Computed values

When Zr2Fe3Ga (space group No. 194) is calculated with GGA-PBEsol, the unit cell volume (12 atoms) is 171.0 Å³.
We ran SevenNet-0 (machine-learned potential) on theta-alumina and found that its unit cell volume (Z = 4) is 192.9 Å³.
We ran PBEsol+D3(BJ) on NaAs (space group P4/mmm) and found that its unit cell volume is 36.92 Å³ and its number of atoms in the cell is 2.
When Ba2SiSe4 (space group P21/m) is calculated with r²SCAN+rVV10, the unit cell volume is 419.7 Å³ and the number of atoms in the cell is 14.